DFT results

* crystalline WZrC2 on amorphous Al2O3 with 2 O/nm² between them: r²SCAN (remark: a learned potential made the glass; this method failed its lab check) effective work function 4.791 eV
* BFeMn in Cmcm: r²SCAN on-site magnetic moment m_Mn 2.19 μB, on-site magnetic moment m_Fe 2.65 μB, on-site magnetic moment m_B -0.12 μB
* O12ReU3 in Im-3m: PBEsol+U maximum atom-resolved spin moment 0.234 μB
* ordered MgS0.2Se0.8 in Immm: HISS computed smallest valence-to-conduction band gap at the same k-point 3.195 eV
* Ag3AuLa2 in Pmm2: r²SCAN electronic density of states at the Fermi level N(EF) 0.76 per eV per atom
* Co3InSn5 in P6/mmm: r²SCAN shortest Co–Co distance 2.62 Å, Co–Sn nearest-neighbor distance 2.62 Å, In–Sn nearest-neighbor distance 3.47 Å
* PdSi64 in R-3m: r²SCAN shifted to the HSE06 gap long-wavelength index of refraction 3.42, high-frequency dielectric constant 11.7, refractive index n (λ = 589 nm) 3.91, long-wavelength birefringence 0.054, Δn(589 nm) 0.084, energy at which direct absorption first reaches 1 per micrometre 1.91 eV
* orthorhombic lithium orthothiostannate: r²SCAN rms atomic displacement of lithium per Cartesian direction at 0 K 0.104 Å, rms atomic displacement of tin per Cartesian direction at 0 K 0.040 Å, rms atomic displacement of sulfur per Cartesian direction at 0 K 0.057 Å